With r2SCAN+rVV10, we obtain for Ca4Sb2O(001)/ZrSiO4(110) a work of separation of 0.54 J m⁻², a minimum atom–atom distance between film and substrate of 2.38 angstrom and an interface dipole potential step ΔV of 0.08 eV.